Calculated properties

Crystal	Symmetry	Functional	Result
ScV2	P6/mmm, No. 191	r²SCAN	unit cell volume (Z = 1) 49.12 Å³
AlN3ScY	P3m1, No. 156	PET-OMAD-S (machine-learned potential)	unit cell volume 67.25 Å³; number of formula units Z 1
Cu2CdGeTe2Se2	C2	r²SCAN	unit cell volume 412.0 Å³; number of formula units Z 2
CuLaOSb	P4/nmm, No. 129	PBE	unit cell volume 166.9 Å³; number of atoms in the cell 8; volume per atom 20.86 Å³
CGe7	P-43m, No. 215	GFN1-xTB (tight binding)	unit cell volume 170.1 Å³; number of atoms in the cell 8; volume per atom 21.26 Å³
Nb3TiO8	Cmmm	MACE-MPA-0 (machine-learned potential)	unit cell volume (Z = 2) 284.5 Å³
OSbTaY	P4/nmm, No. 129	TM	unit cell volume (Z = 2) 153.0 Å³
BiS3Sb3Te3	Cm, No. 8	rev-vdW-DF2	unit cell volume (Z = 2) 581.4 Å³; volume per atom 29.07 Å³